DFT results

We ran r²SCAN on ordered RuAs0.5P1.5 (Pm) (remark: signs depend on the cell's orientation) and found that its r11^el is -0.83 pm/V, its r21^el is -0.27 pm/V, its r33^el is -0.27 pm/V, its r31^el is -0.07 pm/V, its r62^el is -0.22 pm/V and its r13^el is -0.09 pm/V.